First-principles data

formula  space group  case  method  remark  result
Sc4AsTeSe3  P-1  P-1 order with 39% unlike pairs  r2SCAN+SOC  -  density of states within about 0.4 eV of the Fermi energy 0.348 states/eV per atom
monoclinic As3 Ga4 N1  Cm, No. 8  -  optB86b-vdW  -  density of states within about 0.4 eV of the Fermi energy 0.073 states/eV per atom
hexagonal C2 Cu1 Sb1 Sc4  P-6m2, No. 187  Sb_Cu^×, cell size N_atoms = 32  r2SCAN+SOC  -  density of states within about 0.4 eV of the Fermi energy 0.430 states/eV per atom
Ti15WSn4C8P4  P3m1  -  r2SCAN meta-GGA  -  density of states within about 0.4 eV of the Fermi energy 0.361 states/eV per atom
trigonal Ge1 Si3 Sn2  P3m1, No. 156  -  optPBE-vdW  -  density of states within about 0.4 eV of the Fermi energy 0.186 states/eV per atom
monoclinic Ag1 Au2 Cu1 Ni4 Pb8  C2/m, No. 12  at p = 2 GPa  optB88-vdW  -  density of states within about 0.4 eV of the Fermi energy 0.528 states/eV per atom
Ni2Ge  P63/mmc  Pt substituting for Ni (14-fold site), 1 in 24  r2SCAN+rVV10  -  density of states within about 0.4 eV of the Fermi energy 0.541 states/eV per atom
Ti2Ni3Si4  P21/c  Zr substituting for Ti, 1 in 8  DFT-LDA  -  density of states within about 0.4 eV of the Fermi energy 0.469 states/eV per atom
hexagonal S2 Te2 V1 W1  P-6m2, No. 187  In_V, 1/4 substitution  DFT (PBEsol)  -  density of states within about 0.4 eV of the Fermi energy 0.577 states/eV per atom; spin polarisation near the Fermi level 16.40 %; net μ_spin per cell 3.218 Bohr magnetons; largest atomic spin magnetic moment 1.123 Bohr magnetons
monoclinic Mn3 O8 Te1  P2, No. 3  -  DFT (PBEsol)  doubtful: the average over energy may be far from the value at the Fermi level itself, and can even change the other way  density of states within about 0.4 eV of the Fermi energy 0.322 states/eV per atom; spin polarisation near the Fermi level -2.78 %
monoclinic P1 Sb5 Sc6  C2/m, No. 12  using the Sc6PAs5 cell parameters  r2SCAN meta-GGA  -  density of states within about 0.4 eV of the Fermi energy 0.179 states/eV per atom
Sc4SiSe2S  Pmmm  -  DFT (PBEsol)  -  density of states within about 0.4 eV of the Fermi energy 0.402 states/eV per atom; configurational energy (I4/mmm ordering taken as zero) 13.59 meV/atom